First-principles data

amorphous Sb33As29S38; r2SCAN+rVV10 (remark: a learned potential made the glass; its conductivities tend to be high); Cahill-Pohl minimum thermal conductivity at 300 K 0.32 W/(m K); Cahill-Pohl minimum thermal conductivity at high temperature 0.32 W/(m K); longitudinal speed of sound 2.53 km/s; transverse speed of sound 1.39 km/s
non-crystalline As$_{0.05}$Te$_{0.78}$Se$_{0.06}$S$_{0.11}$; r2SCAN+rVV10 (remark: a learned potential made the glass; its conductivities tend to be high); Cahill-Pohl minimum thermal conductivity at 300 K 0.23 W/(m K); Cahill-Pohl minimum thermal conductivity at high temperature 0.23 W/(m K); longitudinal speed of sound 2.14 km/s; transverse speed of sound 1.13 km/s
amorphous Hf–Y–Zr–Al–O (11.1 at.% Hf, 10.4 at.% Y, 9.3 at.% Zr, 5 at.% Al and 64.1 at.% O); r2SCAN+rVV10 (remark: a learned potential made the glass); Cahill-Pohl minimum thermal conductivity at 300 K 0.97 W/(m K); Cahill-Pohl minimum thermal conductivity at high temperature 1.1 W/(m K); longitudinal speed of sound 5.24 km/s; transverse speed of sound 2.73 km/s
amorphous GeSbSe (atomic ratio Ge:Sb:Se = 38:19:43); r2SCAN+rVV10 (remark: a learned potential made the glass; its conductivities tend to be high); Cahill-Pohl minimum thermal conductivity at 300 K 0.34 W/(m K); Cahill-Pohl minimum thermal conductivity at high temperature 0.35 W/(m K); longitudinal speed of sound 2.73 km/s; transverse speed of sound 1.53 km/s
amorphous Ge17Se48Te35; r2SCAN+rVV10 (remark: a learned potential made the glass; its conductivities tend to be high); Cahill-Pohl minimum thermal conductivity at 300 K 0.24 W/(m K); Cahill-Pohl minimum thermal conductivity at high temperature 0.24 W/(m K); longitudinal speed of sound 2.14 km/s; transverse speed of sound 1.15 km/s
amorphous Sn–Ge–Zn–Al–O (23.3 at.% Sn, 6.2 at.% Ge, 3.1 at.% Zn, 2.1 at.% Al and 65.3 at.% O); r2SCAN+rVV10 (remark: a learned potential made the glass); Cahill-Pohl minimum thermal conductivity at 300 K 0.99 W/(m K); Cahill-Pohl minimum thermal conductivity at high temperature 1.1 W/(m K); longitudinal speed of sound 5.26 km/s; transverse speed of sound 2.74 km/s
amorphous Al–Nb–Mg–Hf–O (13.7 at.% Al, 10.8 at.% Nb, 6.5 at.% Mg, 5 at.% Hf and 64 at.% O); r2SCAN+rVV10 (remark: a learned potential made the glass); Cahill-Pohl minimum thermal conductivity at 300 K 1.1 W/(m K); Cahill-Pohl minimum thermal conductivity at high temperature 1.2 W/(m K); longitudinal speed of sound 5.73 km/s; transverse speed of sound 3.08 km/s
amorphous Pb–Zr–O (20 at.% Pb, 20 at.% Zr and 60 at.% O); r2SCAN+rVV10 (remark: a learned potential made the glass); Cahill-Pohl minimum thermal conductivity at 300 K 0.57 W/(m K); Cahill-Pohl minimum thermal conductivity at high temperature 0.59 W/(m K); longitudinal speed of sound 3.33 km/s; transverse speed of sound 1.83 km/s
amorphous Si63Zn25Al12 oxide; r2SCAN+rVV10 (remark: a learned potential made the glass); Cahill-Pohl minimum thermal conductivity at 300 K 0.97 W/(m K); Cahill-Pohl minimum thermal conductivity at high temperature 1.1 W/(m K); longitudinal speed of sound 5.25 km/s; transverse speed of sound 3.06 km/s
amorphous Hf59Al30Ti11 oxide; r2SCAN+rVV10 (remark: a learned potential made the glass); Cahill-Pohl minimum thermal conductivity at 300 K 1.0 W/(m K); Cahill-Pohl minimum thermal conductivity at high temperature 1.1 W/(m K); longitudinal speed of sound 5.22 km/s; transverse speed of sound 2.75 km/s
amorphous Ti88La12 oxide; r2SCAN+rVV10 (remark: a learned potential made the glass); Cahill-Pohl minimum thermal conductivity at 300 K 1.1 W/(m K); Cahill-Pohl minimum thermal conductivity at high temperature 1.4 W/(m K); longitudinal speed of sound 6.28 km/s; transverse speed of sound 3.26 km/s
amorphous Hf67Si26Zr7 oxide; r2SCAN+rVV10 (remark: a learned potential made the glass); Cahill-Pohl minimum thermal conductivity at 300 K 0.89 W/(m K); Cahill-Pohl minimum thermal conductivity at high temperature 0.98 W/(m K); longitudinal speed of sound 4.64 km/s; transverse speed of sound 2.49 km/s
amorphous Ti53Ga30Si17 oxide; r2SCAN+rVV10 (remark: a learned potential made the glass); Cahill-Pohl minimum thermal conductivity at 300 K 1.1 W/(m K); Cahill-Pohl minimum thermal conductivity at high temperature 1.3 W/(m K); longitudinal speed of sound 5.93 km/s; transverse speed of sound 3.14 km/s
amorphous Al–Hf–O (23.9 at.% Al, 13.4 at.% Hf and 62.7 at.% O); r2SCAN+rVV10 (remark: a learned potential made the glass); Cahill-Pohl minimum thermal conductivity at 300 K 1.1 W/(m K); Cahill-Pohl minimum thermal conductivity at high temperature 1.4 W/(m K); longitudinal speed of sound 5.89 km/s; transverse speed of sound 3.17 km/s
amorphous Si–Al–O (25.5 at.% Si, 9.4 at.% Al and 65.1 at.% O); r2SCAN+rVV10 (remark: a learned potential made the glass); Cahill-Pohl minimum thermal conductivity at 300 K 1.1 W/(m K); Cahill-Pohl minimum thermal conductivity at high temperature 1.3 W/(m K); longitudinal speed of sound 6.15 km/s; transverse speed of sound 3.57 km/s
amorphous Ta–Al–O (27.5 at.% Ta, 1.4 at.% Al and 71 at.% O); r2SCAN+rVV10 (remark: a learned potential made the glass); Cahill-Pohl minimum thermal conductivity at 300 K 0.76 W/(m K); Cahill-Pohl minimum thermal conductivity at high temperature 0.81 W/(m K); longitudinal speed of sound 4.04 km/s; transverse speed of sound 2.22 km/s
amorphous Ge43Te38Se19; r2SCAN+rVV10 (remark: a learned potential made the glass; its conductivities tend to be high); Cahill-Pohl minimum thermal conductivity at 300 K 0.30 W/(m K); Cahill-Pohl minimum thermal conductivity at high temperature 0.31 W/(m K); longitudinal speed of sound 2.55 km/s; transverse speed of sound 1.42 km/s
amorphous Ge32Sn11Se29Te28; r2SCAN+rVV10 (remark: a learned potential made the glass; its conductivities tend to be high); Cahill-Pohl minimum thermal conductivity at 300 K 0.30 W/(m K); Cahill-Pohl minimum thermal conductivity at high temperature 0.31 W/(m K); longitudinal speed of sound 2.53 km/s; transverse speed of sound 1.41 km/s
amorphous GeTeSe (atomic ratio Ge:Te:Se = 15:46:39); r2SCAN+rVV10 (remark: a learned potential made the glass; its conductivities tend to be high); Cahill-Pohl minimum thermal conductivity at 300 K 0.23 W/(m K); Cahill-Pohl minimum thermal conductivity at high temperature 0.24 W/(m K); longitudinal speed of sound 2.13 km/s; transverse speed of sound 1.15 km/s
amorphous Si–Bi–Hf–O (17.8 at.% Si, 13.9 at.% Bi, 3.9 at.% Hf and 64.3 at.% O); r2SCAN+rVV10 (remark: a learned potential made the glass); Cahill-Pohl minimum thermal conductivity at 300 K 0.70 W/(m K); Cahill-Pohl minimum thermal conductivity at high temperature 0.75 W/(m K); longitudinal speed of sound 3.71 km/s; transverse speed of sound 2.13 km/s
amorphous Ti74Ba26 oxide; r2SCAN+rVV10 (remark: a learned potential made the glass); Cahill-Pohl minimum thermal conductivity at 300 K 0.94 W/(m K); Cahill-Pohl minimum thermal conductivity at high temperature 1.1 W/(m K); longitudinal speed of sound 5.28 km/s; transverse speed of sound 2.78 km/s
amorphous GeTeS (atomic ratio Ge:Te:S = 24:44:32); r2SCAN+rVV10 (remark: a learned potential made the glass; the alloy has partly unmixed; its conductivities tend to be high); Cahill-Pohl minimum thermal conductivity at 300 K 0.27 W/(m K); Cahill-Pohl minimum thermal conductivity at high temperature 0.28 W/(m K); longitudinal speed of sound 2.36 km/s; transverse speed of sound 1.31 km/s
amorphous Si–La–O (30.5 at.% Si, 3.4 at.% La and 66.1 at.% O); r2SCAN+rVV10 (remark: a learned potential made the glass; the cells have voids); Cahill-Pohl minimum thermal conductivity at 300 K 0.95 W/(m K); Cahill-Pohl minimum thermal conductivity at high temperature 1.1 W/(m K); longitudinal speed of sound 5.19 km/s; transverse speed of sound 3.16 km/s
amorphous SiTeS (atomic ratio Si:Te:S = 15:50:35); r2SCAN+rVV10 (remark: a learned potential made the glass; the alloy has partly unmixed; its conductivities tend to be high); Cahill-Pohl minimum thermal conductivity at 300 K 0.26 W/(m K); Cahill-Pohl minimum thermal conductivity at high temperature 0.26 W/(m K); longitudinal speed of sound 2.26 km/s; transverse speed of sound 1.25 km/s